DFT results

| crystal | symmetry | system | functional | ΔE for site exchange of a nearby atom pair [eV] |
|---|---|---|---|---|
| copper germanium telluride | Imm2, orthorhombic | Cu and Ge on each other's sites, charge: 0 | r²SCAN+rVV10 | 0.96 |